Calculated properties

hybrid DFT (HSE06) predicts that a carbon-on-oxygen antisite (C_O) in Al₄CO₄ (No. 36) (site at 0 0.2 0.84, multiplicity 4, Wyckoff letter a) has a trap level E_t − E_v (2-/-) of 4.47 eV and a trap depth E_c − E_t (2-/-) of 0.71 eV. r²SCAN+rVV10 predicts that cubic LaSn₃(110)/cubic AlAs(110) (remark: this method failed a lab check: work of separation) has a W_sep of 0.987 J/m^2. r²SCAN+rVV10 predicts that CsEuAg₂Te₄ (No. 99) has an absolute local spin moment on Eu including SOC of 6.76 μB and a net spin moment with SOC of 6.67 μB per formula unit. HSE12 gives MgCd3O4 (P-43m) (remark: without LO-TO splitting) a maximum zone-center phonon frequency (no LO-TO splitting) of 511 1/cm. hybrid DFT (HSE06) gives Cd₃Zn₂STe₄ (No. 8) a minimum optical phonon frequency ω_min at the Γ point (imaginary modes negative) of 35.38 1/cm. DFT (r2SCAN) predicts that Y₃AgGeS₇ (No. 173) has an E_hull of 14 meV/atom, a cohesive energy of 4.93 eV atom⁻¹ and a theoretical density of 4.44 g/cc. DFT (r2SCAN) gives K₃AmF₇ (No. 8) a μ_0M of 0.28 T. r²SCAN+rVV10 predicts that cubic Pt(100)/cubic PbS(100) (remark: this method failed a lab check: work of separation) has a W_sep of 2.03 J/m^2. DFT (r2SCAN) gives HfMn8Al3 (P3m1) a per-atom electron population of the occupied Hf(5d) states of 3.3, a mean energy of the filled hafnium 5d states measured from the Fermi level of -2.24 eV, a per-atom electron population of the occupied Mn(3d) states of 5.7, a mean energy of the filled manganese 3d states measured from the Fermi level of -2.80 eV, a per-atom electron population of the occupied Al(3p) states of 2.6 and a mean energy of the filled aluminum 3p states measured from the Fermi level of -3.50 eV. DFT (r2SCAN) gives SrCuSi (No. 194) a real part of the relative permittivity at 633 nm of -5.7 and an Im(ε) at 633 nm of 7.8. r²SCAN+rVV10 predicts that SnNbTe2 (P-6m2) has a reflectance dip wavelength of 420 nm and a reflectance at the dip of 39 %. PBE0 gives PbHg4Se2Te3 (R3m) a volume of 34.9 A^3/atom. r²SCAN+rVV10 predicts that AlSn₄Sb₅ (No. 160) has an occupied Sb 5s band center relative to the valence band maximum of -9.47 eV, a per-atom electron population of the occupied Sb(5p) states of 3.4 and an occupied Sb 5p band center relative to the valence band maximum of -2.85 eV. r²SCAN+rVV10 predicts that CsHoMgCl₆ (No. 149) has a V_zz at the Cs nucleus of -5.89 ×10²¹ V/m², an EFG asymmetry parameter η at the Cs site of 0.00, a magnitude of C_Q(Cs) of 0.489 MHz, a highest Cs NQR frequency of 0.105 MHz, a V_zz at the Mg nucleus of -0.133 ×10²¹ V/m² and an EFG asymmetry parameter η at the Mg site of 0.00. r²SCAN+rVV10 predicts that W₂MoTe₆ (No. 8) has a volume of 25.9 A^3/atom. DFT (r2SCAN) gives Zn2Ga3Al6 (R-3m) a resistivity–mean free path product along the worst axis of 6.88 ×10⁻¹⁶ Ω m². HSE06+SOC predicts that a Mg₀.₂₅Zn₀.₇₅O/Cd₀.₀₆₂₅Zn₀.₉₃₇₅O heterostructure on GaN(101̄0) has a conduction band offset (Cd₀.₀₆₂₅Zn₀.₉₃₇₅O relative to Mg₀.₂₅Zn₀.₇₅O) of -0.463 eV, a calculated E_g(Mg₀.₂₅Zn₀.₇₅O) of 3.03 eV and a calculated E_g(Cd₀.₀₆₂₅Zn₀.₉₃₇₅O) of 2.29 eV. DFT (r2SCAN) gives Y2Cu(SO4)2(TeO3)2 (P-1) a 1D u_rms(Y) at 298 K of 0.079 Å, a 1D u_rms(Cu) at 298 K of 0.085 Å, a 1D u_rms(Te) at 298 K of 0.080 Å, a 1D u_rms(S) at 298 K of 0.082 Å and a 1D u_rms(O) at 298 K of 0.105 Å. r²SCAN with HSE06 band edges gives an oxygen atom occupying a nitrogen lattice site (O_N) in ZnBeGe₂N₄ (No. 82) (at the chemical potentials of the host's decomposition phases) an E_form at the VBM (q = +1) of -0.48 eV and an E_form at the VBM (q = -1) of 5.96 eV. DFT (r2SCAN) gives TaPd₁₅Sn₄ (No. 123) an enthalpy of formation of -0.50 eV atom⁻¹. r²SCAN+rVV10 predicts that C₂₈H₂₀Fe₂N₄O₂₀Sr (No. 2) has a NN Sr–O separation of 2.54 Å. PBEsol+SOC predicts that ScRh₂CoB (No. 123) has a density of states within about 0.2 eV of the Fermi energy of 0.432 states/eV per atom, a maximum spin magnetic moment on a single atom of 0.819 μB and a largest orbital moment magnitude on any atom of 0.084 μB. Experimentally, TaC (Fm-3m) has a formation enthalpy of -34.3 kcal/mol (298 K). MS2 gives rock-salt TaC (Fm-3m) an enthalpy of formation of -0.57 eV atom⁻¹. r²SCAN+U gives BiFeIn₂O₆ (No. 146) a density of states effective mass for electrons of 13 m_0, an effective density of states at the conduction band edge at 300 K of 1.1e+21 per cm³, an E(next same-spin CB) − E(lowest CB) of 0.01 eV, a hole effective mass of 2.8 m_0, a valence-band density-of-states effective mass of 3.3 m_0 and an effective density of states in the valence band at 300 K of 1.5e+20 per cm³.